Within r2SCAN, FePt (C2/m) is found to have an interband ε_2 at 0.5 eV of 46, an interband ε_2 at 0.75 eV of 39, an interband ε_2 at 1 eV of 31, an interband ε_2 at 1.25 eV of 28, an interband ε_2 at 1.5 eV of 29 and an interband ε_2 at 2 eV of 23.